Simulation summary

r²SCAN predicts that HNb₈O₁₄ (P2/m) has a unit cell volume of 567.6 Å³, a number of atoms in the cell of 46 and a volume per atom of 12.34 Å³.
r²SCAN gives B₆FeV (Pmn2₁) a unit cell volume (Z = 6) of 354.7 Å³.
GGA-PBEsol gives rock salt strontium sulfide (Fm3̄m) a unit cell volume of 213.6 Å³ and a number of formula units Z of 4.
GGA-PBEsol predicts that Fe₄GeO₈Zn (F4̄3m) has a unit cell volume (Z = 4) of 589.2 Å³ and a volume per atom of 10.52 Å³.